Calculated properties

NbPd5Cu2 (I4/mmm) | r2SCAN meta-GGA | average Bader volume of Nb: 12.6 Å^3 | average Bader volume of Pd: 15.8 Å^3 | average Bader volume of Cu: 11.4 Å^3
BaCaMg4Sb4 (Cmmm), periodic 1/1 multilayer | SG4 | 589 nm reflectivity: 49.25 % | refractive index at 589 nm: 4.539 | extinction coefficient at 589 nm: 2.258 | refractive index at 193 nm: 0.609 | extinction coefficient at 193 nm: 2.020
face-centered cubic Al | r2SCAN meta-GGA | interband imaginary permittivity ε″ at 3 eV: 7.9 | interband imaginary permittivity ε″ at 5 eV: 1.5
YSbTe (P4/nmm) | r2SCAN+rVV10 | Y 4d PDOS at EF (states/eV/Y atom): 0.085 | Sb 5s PDOS at EF (states/eV/Sb atom): 0.017 | Sb 5p PDOS at EF (states/eV/Sb atom): 0.17 | Te 5s PDOS at EF (states/eV/Te atom): 0.004 | Te 5p PDOS at EF (states/eV/Te atom): 0.22
Pnma GaO2H(100) on I4/mmm K2HgO2(001), fit 2 | r2SCAN+rVV10 | W_sep: 0.506 J m⁻² | shortest interatomic distance across the interface: 0.979 Å | interface dipole: 2.44 eV
ilmenite-type ZnTiO3 (R-3), +1.2% equibiaxial strain in (0001) | rigid-ion Morse (force field) | volume per atom: 10.5 Å^3/atom
CrFe5Pt (R3m) | r2SCAN meta-GGA (remark: doubtful) | net magnetic moment μ: 1.78 μB/atom
Cd4Cu4As3P (I4mm) | DFT-LDA (remark: doubtful: it includes the strain energy of another functional's geometry) | E_f: 0.02 eV atom⁻¹
LiSmSe2 (R-3m) | r2SCAN meta-GGA | mean density of states in a window of roughly ±0.4 eV centred on EF: 0.623 states/eV per atom | spin polarization P close to the Fermi level: 88.13 % | maximum site-projected spin moment: 5.034 Bohr magnetons
ScGaO3 (P63/mmc), holes | r2SCAN+SOC | peak τ-scaled power factor σS²/τ at 600 K: 43 ×10¹⁰ W/(m K² s) | peak τ-scaled power factor σS²/τ at 900 K: 67 ×10¹⁰ W/(m K² s)
TlInS2-III | HSE06+SOC | intrinsic carrier conc. (T = 600 K): 1.6e+16 cm^-3 | intrinsic carrier conc. (T = 900 K): 4e+17 cm^-3
Ba6PSe2Br3 (C2/m) | r2SCAN+rVV10 | occupation n_5p per Ba atom: 5.9 | Ba 5p-band center vs. EF (occupied states): -14.80 eV | occupation n_3p per P atom: 5.0 | P 3p-band center vs. EF (occupied states): -2.32 eV | occupation n_4p per Se atom: 5.4 | Se 4p-band center vs. EF (occupied states): -3.88 eV
Al6PAs5 (R3), constrained to the Ga6PAs5 lattice | r2SCAN meta-GGA | calculated min. direct gap: 2.422 eV
Ru(0001) coating on Sc-terminated aluminium diboride-type ScB2(11−21) | r2SCAN+rVV10 | W_sep: 3.38 J m⁻² | Wad (capped at 2γ_metal): 3.38 J m⁻² | wetting angle: 88 deg | interfacial distance: 1.78 Å
PtPdTe2Se2 (Pc), neutral tellurium on the selenium site (next to 1 Pd, 2 Pt and 1 Te), vs. pure elements, 24 atoms/cell | optB86b-vdW (remark: doubtful: it includes the strain energy of another functional's geometry) | formation energy E_f: -0.01 eV
Hf2O (P4_2/mnm) | OFR2 | mean density of states in a window of roughly ±0.2 eV centred on EF: 0.425 states/eV per atom
Ba3SnP3 (P2_1/c) | r2SCAN+rVV10 | shear elastic modulus: 22.7 GPa | E: 57.8 GPa | ν: 0.27 | crystal density: 4.70 g/cm^3 | bulk modulus under hydrostatic loading: 41.4 GPa | elastic anisotropy index Aᵁ: 0.24
Y2CoAgC (P4/mmm) | r2SCAN meta-GGA | silver electric field gradient (Vzz): -2.10 ×10²¹ V/m² | asymmetry parameter η of the Ag EFG tensor: 0.00 | carbon electric field gradient (Vzz): -2.68 ×10²¹ V/m² | asymmetry parameter η of the C EFG tensor: 0.00
Pm-3m ZrRu(110) on R-3m KErS2(10-14), fit 2 | r2SCAN+rVV10 (remark: this method failed a lab check: work of separation) | W_sep: 1.27 J m⁻²
C24H16HgMn2N4S6Sb2 (P-1) | r2SCAN+rVV10 | bulk modulus: 16 GPa
La12Ru3In2 (I4/mmm) | r2SCAN meta-GGA | optical reflectivity R at 450 nm: 57 % | optical reflectivity R at 550 nm: 60 % | optical reflectivity R at 633 nm: 62 % | optical reflectivity R at 650 nm: 62 %
SrTe3O8 (P4_2/m), hydrogen at an interstitial site | r2SCAN with HSE06 band edges (remark: further charges may be stable) | (+/-) thermodynamic transition level above the valence band edge: 2.62 eV | (+/-) thermodynamic transition level below the conduction band edge: 1.11 eV
Ruddlesden–Popper Sr4Ti3O10, conduction electrons | r2SCAN+SOC | thermopower at 600 K for a doping level of 1e+18 cm⁻³: -600 μV/K | thermopower at 600 K for a doping level of 1e+19 cm⁻³: -402 μV/K | thermopower at 600 K for a doping level of 1e+20 cm⁻³: -207 μV/K | thermopower at 600 K for a doping level of 1e+21 cm⁻³: -61 μV/K
Nb2VSi2 (P4/mbm) | r2SCAN meta-GGA | product of resistivity and electron mean free path along the least favourable axis: 23.1 ×10⁻¹⁶ Ω m² | spin polarization of the current: 30 %
CuGaAl4 (I4_1/amd) | r2SCAN meta-GGA | shear elastic modulus: 41.8 GPa | E: 108 GPa | ν: 0.29 | crystal density: 3.92 g/cm^3 | bulk modulus under hydrostatic loading: 87.3 GPa | elastic anisotropy index Aᵁ: 0.39
Sr2Nb5O9 (P4/mmm) | r2SCAN meta-GGA | CIELAB lightness: 65 | CIELAB a*: -7 | CIE b*: 13 | C* (CIELAB color): 15
MnNb3S6(10-11) slab (P6_322), top layer S, then Nb, S, S, Nb, S and Mn | r2SCAN meta-GGA | vacuum work function: 4.43 eV
C40 TaGe2(10-10) slab, top layer Ta, then 2 Ge | r2SCAN meta-GGA | vacuum work function: 3.94 eV
V5Mo4Ru (P4/mmm) | r2SCAN meta-GGA | real part of the dielectric constant at a wavelength of 633 nm: -1.5 | imaginary part of the dielectric constant at a wavelength of 633 nm: 30
CaLaAl3O7 (P21), holes | r2SCAN+SOC (remark: The holes are so heavy that they may hop rather than move in bands, which the calculation assumes) | peak τ-scaled power factor σS²/τ at 300 K: 6.8 ×10¹⁰ W/(m K² s) | peak τ-scaled power factor σS²/τ at 600 K: 9.2 ×10¹⁰ W/(m K² s) | peak τ-scaled power factor σS²/τ at 900 K: 9.7 ×10¹⁰ W/(m K² s)
PdInGa (Pnma) | r2SCAN meta-GGA | real part of the dielectric constant at a wavelength of 633 nm: -11 | imaginary part of the dielectric constant at a wavelength of 633 nm: 17
Ni3CoF8 (C222) | HSE06 hybrid DFT | calculated bandgap energy: 5.01 eV